Calculated properties

formula	symmetry	functional	result
Ti2RuAl3	P3m1	PET-OMAD-S (machine-learned potential)	unit cell volume (6 atoms) 93.25 Å³
K2CdGeSe4	#82	hybrid DFT (HSE06)	unit cell volume 501.6 Å³; number of formula units Z 2
K2NaAlF6	Fm-3m	DFT-PBE	unit cell volume 564.8 Å³; number of formula units Z 4; volume per atom 14.12 Å³
BiSbSe2Te	#160	DFT (LDA)	unit cell volume (hexagonal axes) 422.5 Å³; number of atoms in the cell 15; volume per atom 28.17 Å³
YRh2Ge2	I4/mmm	r²SCAN+rVV10	unit cell volume (Z = 2) 173.2 Å³
TiWCo4	F-43m	PET-OMat-S (machine-learned potential)	unit cell volume 289.5 Å³; number of atoms in the cell 24
NbMo	#221	DFT (LDA)	unit cell volume 32.04 Å³; number of formula units Z 1
barium titanate (BaTiO3)	#6	PBE+U	unit cell volume (5 atoms) 66.82 Å³
Heusler Ni2NbGa	#225	r²SCAN0	unit cell volume 205.1 Å³; number of atoms in the cell 16
In2AsTe	#123	DFT (r2SCAN)	unit cell volume (4 atoms) 105.8 Å³
SiHS	#148	DFT (r2SCAN)	unit cell volume (hexagonal axes) 1372 Å³; number of formula units Z 18
Ti2HfC3	#139	DFT-PBEsol	unit cell volume (Z = 2) 129.2 Å³
ordered Hf0.25Zr0.75S2	#166	PET-OMat-S (machine-learned potential)	unit cell volume (hexagonal axes, 36 atoms) 698.7 Å³; volume per atom 19.41 Å³
CaPuO2I	P21/m	r²SCAN+U	unit cell volume 232.8 Å³; number of formula units Z 2
InPS4	I-4	TM	unit cell volume (12 atoms) 283.6 Å³
Ti3ICl7	#8	r²SCAN+U+rVV10	unit cell volume (22 atoms) 568.9 Å³
LiMg2IO6	#146	DFT (r2SCAN)	unit cell volume (hexagonal axes) 319.8 Å³; number of formula units Z 3
Cs3RbHFBr2	#6	DFT-PBEsol	unit cell volume 281.9 Å³; number of formula units Z 1
SnSi6C7	#160	MACE-MPA-0 (machine-learned potential)	unit cell volume (hexagonal axes, 42 atoms) 474.9 Å³
BaSrHf2O6	#65	PBEsol+U	unit cell volume 280.3 Å³; number of formula units Z 2
RbCrGeS3	P21/m	DFT (r2SCAN)	unit cell volume 286.2 Å³; number of formula units Z 2
Li2La2Pr4Ga	#139	DFT (r2SCAN)	unit cell volume (18 atoms) 569.2 Å³
Cu3Ni	#166	hybrid DFT (HSE06)	unit cell volume (hexagonal axes) 138.8 Å³; number of atoms in the cell 12; volume per atom 11.57 Å³
Ce3AgS6	#36	DFT (r2SCAN)	unit cell volume 961.6 Å³; number of formula units Z 4